First-principles data

Crystal & Space group & Method & Result \\
\hline
YAlO$_3$ & R-3c & r²SCAN & volume of the unit cell (hexagonal axes, Z = 6) 302.6 Å³ \\
K$_4$Pd$_2$TeSe$_3$ & Cm & r²SCAN & volume of the conventional unit cell (20 atoms) 571.2 Å³ \\
AuAgIn & R3m & r²SCAN & unit cell volume (hexagonal axes) 175.3 Å³; number of formula units Z 3 \\
Sc4RuGa3 & P4/mmm & r²SCAN & volume of the unit cell (8 atoms) 144.7 Å³ \\
Hf$_2$MoN & Immm & r²SCAN & cell volume V 128.8 Å³; number of atoms in the cell 8; volume per atom 16.09 Å³ \\
SrCa(SO$_4$)$_2$ & P-1 & HSE & cell volume V 331.4 Å³; number of atoms in the cell 24; volume per atom 13.81 Å³ \\
Sr$_8$P$_5$F & I-4 & r2SCAN+rVV10 & conventional cell volume (Z = 2) 768.0 Å³ \\
Li$_3$AcBi$_2$ & P-3m1 & GGA-PBEsol & unit cell volume 150.2 Å³; number of formula units Z 1 \\
Ga3As2Sb & Imm2 & GGA-PBEsol & conventional cell volume 294.3 Å³; number of formula units Z 2 \\
Hf$_6$AlGa & P-6m2 & r²SCAN & cell volume (8 atoms) 160.2 Å³ \\
C$_2$H$_{16}$Ga$_9$N & P2$_1$ & r2SCAN+D3(BJ) & unit cell volume (Z = 2) 785.9 Å³; volume per atom 14.03 Å³ \\
WMoN$_2$ & P6$_3$/mmc & GGA-PBE & unit cell volume (8 atoms) 81.88 Å³ \\
YTeH & C2/m & rVV10 & unit cell volume (12 atoms) 375.4 Å³; volume per atom 31.29 Å³ \\
Ba$_2$Ni$_2$S & P6$_3$/mmc & r²SCAN & volume of the unit cell 258.7 Å³; number of formula units Z 2 \\
Sc$_2$Pt$_2$In$_3$Ga & Cm & r²SCAN & cell volume 315.0 Å³; number of atoms in the cell 16 \\
NbV$_2$MoB$_4$ & Amm2 & HSE & volume of the conventional unit cell (16 atoms) 156.7 Å³; volume per atom 9.793 Å³ \\
Tl$_2$ZrF$_6$ & P-3m1 & GGA-PBEsol & volume of the conventional unit cell (9 atoms) 155.3 Å³; volume per atom 17.25 Å³ \\
LiCl & P6$_3$mc & GGA-PBE & unit-cell volume 84.21 Å³; number of formula units Z 2 \\
Co2CuAl5 & Pm & GGA-PBEsol & unit cell volume 103.7 Å³; number of atoms in the cell 8; volume per atom 12.96 Å³ \\
YbOCl & R-3m & r2SCAN+D3(BJ) & cell volume V (hexagonal axes) 328.7 Å³; number of atoms in the cell 18; volume per atom 18.26 Å³ \\
Pr$_2$CoPtO$_6$ & P2$_1$/c & r2SCAN+U & unit cell volume (Z = 2) 249.6 Å³ \\
YAgZnAl$_2$ & I4mm & HSE12s & volume of the conventional unit cell 194.1 Å³; number of atoms in the cell 10 \\
BaGe$_6$N$_8$ & Imm2 & r²SCAN & volume of the conventional unit cell (30 atoms) 415.2 Å³ \\
Fe8Co4SiGe3 & P-43m & GGA-PBEsol & unit cell volume 176.3 Å³; number of atoms in the cell 16; volume per atom 11.02 Å³ \\
ZrNi$_6$Al & P4/mmm & r²SCAN & unit cell volume 94.90 Å³; number of formula units Z 1 \\
NbTaWMo & Cmm2 & HSE & cell volume V (8 atoms) 132.7 Å³ \\
MgAl2Se2S2 & R-3m & HSE06+D3 & conventional cell volume (hexagonal axes) 451.3 Å³; number of formula units Z 3 \\
Sn4Te5 & I4/m & PBEsol+D3(BJ) & unit-cell volume 537.1 Å³; number of formula units Z 2 \\
TlCu$_2$OsCl$_8$ & P-1 & r2SCAN+rVV10 & volume of the conventional unit cell 290.0 Å³; number of formula units Z 1 \\
RhPS & R3 & GGA-PBE & unit cell volume (hexagonal axes, Z = 12) 551.2 Å³; volume per atom 15.31 Å³ \\
InGa$_3$Al$_2$As$_6$ & P3m1 & PET-OMAD-S (machine-learned potential) & cell volume 284.0 Å³; number of atoms in the cell 12 \\
CdPb$_4$S$_4$Se & R3m & r²SCAN & cell volume V (hexagonal axes) 775.6 Å³; number of formula units Z 3; volume per atom 25.85 Å³ \\